With r2SCAN meta-GGA, we obtain for In3Si23 (Pm-3n) a bare plasma frequency ω_pl of 2.28 eV, a root-mean-square Fermi velocity of 4.37 ×10⁵ m/s and a bulk resistivity × electron mean free path of 44.0 ×10⁻¹⁶ Ω m². With r2SCAN meta-GGA, we obtain for AgMg5 (#8) a bare plasma frequency ω_pl of 6.67 eV, a root-mean-square Fermi velocity of 11.1 ×10⁵ m/s, a bulk resistivity × electron mean free path of 12.7 ×10⁻¹⁶ Ω m², a minimum plasma energy ħω_p of 6.29 eV, a Drude plasma energy (maximum over directions) of 7.01 eV and a figure of merit ρλ along the optimal transport axis of 12.0 ×10⁻¹⁶ Ω m². Calculations on RuSr2LiO6 (#14) with r2SCAN meta-GGA yield a bare plasma frequency ω_pl of 1.50 eV, a root-mean-square Fermi velocity of 1.67 ×10⁵ m/s, a bulk resistivity × electron mean free path of 40.0 ×10⁻¹⁶ Ω m², a minimum plasma energy ħω_p of 1.46 eV, a Drude plasma energy (maximum over directions) of 1.56 eV and a figure of merit ρλ along the optimal transport axis of 37.6 ×10⁻¹⁶ Ω m². Calculations on LaIr2In5 (Immm) with r2SCAN meta-GGA yield a bare plasma frequency ω_pl of 4.27 eV, a root-mean-square Fermi velocity of 5.89 ×10⁵ m/s, a bulk resistivity × electron mean free path of 17.2 ×10⁻¹⁶ Ω m², a minimum plasma energy ħω_p of 3.79 eV, a Drude plasma energy (maximum over directions) of 4.55 eV and a figure of merit ρλ along the optimal transport axis of 15.5 ×10⁻¹⁶ Ω m². Calculations on ZnZr2Sc2 (#139) with r2SCAN meta-GGA yield a bare plasma frequency ω_pl of 3.04 eV, a root-mean-square Fermi velocity of 2.72 ×10⁵ m/s, a bulk resistivity × electron mean free path of 15.6 ×10⁻¹⁶ Ω m², a minimum plasma energy ħω_p of 1.85 eV, a Drude plasma energy (maximum over directions) of 3.49 eV and a figure of merit ρλ along the optimal transport axis of 12.1 ×10⁻¹⁶ Ω m². Calculations on Ni2FeW (#119) with r2SCAN meta-GGA yield a bare plasma frequency ω_pl of 4.26 eV, a root-mean-square Fermi velocity of 3.02 ×10⁵ m/s, a bulk resistivity × electron mean free path of 9.79 ×10⁻¹⁶ Ω m², a minimum plasma energy ħω_p of 4.25 eV, a Drude plasma energy (maximum over directions) of 4.27 eV and a figure of merit ρλ along the optimal transport axis of 9.27 ×10⁻¹⁶ Ω m². Calculations on RuNi4W (#216) with r2SCAN meta-GGA yield a bare plasma frequency ω_pl of 3.00 eV, a root-mean-square Fermi velocity of 3.04 ×10⁵ m/s, a bulk resistivity × electron mean free path of 19.0 ×10⁻¹⁶ Ω m² and a current spin polarisation P of 80 %. With r2SCAN meta-GGA, we obtain for AuPt3Ca4 (#25) a bare plasma frequency ω_pl of 3.77 eV, a root-mean-square Fermi velocity of 6.83 ×10⁵ m/s, a bulk resistivity × electron mean free path of 25.1 ×10⁻¹⁶ Ω m², a minimum plasma energy ħω_p of 2.74 eV, a Drude plasma energy (maximum over directions) of 4.56 eV and a figure of merit ρλ along the optimal transport axis of 18.9 ×10⁻¹⁶ Ω m². Calculations on AgHf2C (#63) with r2SCAN meta-GGA yield a bare plasma frequency ω_pl of 3.09 eV, a root-mean-square Fermi velocity of 3.46 ×10⁵ m/s, a bulk resistivity × electron mean free path of 20.0 ×10⁻¹⁶ Ω m², a minimum plasma energy ħω_p of 2.34 eV, a Drude plasma energy (maximum over directions) of 3.59 eV and a figure of merit ρλ along the optimal transport axis of 16.4 ×10⁻¹⁶ Ω m². With r2SCAN meta-GGA, we obtain for GaAuCuMn (#216) a bare plasma frequency ω_pl of 6.95 eV, a root-mean-square Fermi velocity of 8.99 ×10⁵ m/s, a bulk resistivity × electron mean free path of 9.98 ×10⁻¹⁶ Ω m² and a current spin polarisation P of 49 %. With r2SCAN meta-GGA, we obtain for Ga3ZnNi2La2 (#65) a bare plasma frequency ω_pl of 3.64 eV, a root-mean-square Fermi velocity of 3.81 ×10⁵ m/s, a bulk resistivity × electron mean free path of 15.2 ×10⁻¹⁶ Ω m², a minimum plasma energy ħω_p of 2.82 eV, a Drude plasma energy (maximum over directions) of 4.29 eV and a figure of merit ρλ along the optimal transport axis of 11.1 ×10⁻¹⁶ Ω m². With r2SCAN meta-GGA, we obtain for Co2N (dicobalt nitride) (#162) a bare plasma frequency ω_pl of 1.91 eV, a root-mean-square Fermi velocity of 1.19 ×10⁵ m/s, a bulk resistivity × electron mean free path of 18.0 ×10⁻¹⁶ Ω m², a minimum plasma energy ħω_p of 1.89 eV, a Drude plasma energy (maximum over directions) of 1.92 eV and a figure of merit ρλ along the optimal transport axis of 16.4 ×10⁻¹⁶ Ω m². With r2SCAN meta-GGA, we obtain for Cr5Fe3 (Cmmm) a bare plasma frequency ω_pl of 1.99 eV, a root-mean-square Fermi velocity of 2.22 ×10⁵ m/s, a bulk resistivity × electron mean free path of 29.6 ×10⁻¹⁶ Ω m², a minimum plasma energy ħω_p of 1.12 eV, a Drude plasma energy (maximum over directions) of 2.69 eV and a figure of merit ρλ along the optimal transport axis of 15.6 ×10⁻¹⁶ Ω m². With r2SCAN+rVV10, we obtain for Bi2IrY6 (#189) a bare plasma frequency ω_pl of 1.86 eV, a root-mean-square Fermi velocity of 2.86 ×10⁵ m/s, a bulk resistivity × electron mean free path of 43.5 ×10⁻¹⁶ Ω m², a minimum plasma energy ħω_p of 1.41 eV, a Drude plasma energy (maximum over directions) of 2.54 eV and a figure of merit ρλ along the optimal transport axis of 25.8 ×10⁻¹⁶ Ω m². Calculations on Pd2MgSi (#63) with r2SCAN meta-GGA yield a bare plasma frequency ω_pl of 4.93 eV, a root-mean-square Fermi velocity of 7.14 ×10⁵ m/s, a bulk resistivity × electron mean free path of 15.5 ×10⁻¹⁶ Ω m², a minimum plasma energy ħω_p of 4.29 eV, a Drude plasma energy (maximum over directions) of 5.64 eV and a figure of merit ρλ along the optimal transport axis of 12.6 ×10⁻¹⁶ Ω m². Calculations on Zn3Cu2Ta (#123) with r2SCAN meta-GGA yield a bare plasma frequency ω_pl of 6.04 eV, a root-mean-square Fermi velocity of 7.52 ×10⁵ m/s, a bulk resistivity × electron mean free path of 10.7 ×10⁻¹⁶ Ω m², a minimum plasma energy ħω_p of 4.91 eV, a Drude plasma energy (maximum over directions) of 6.54 eV and a figure of merit ρλ along the optimal transport axis of 9.39 ×10⁻¹⁶ Ω m².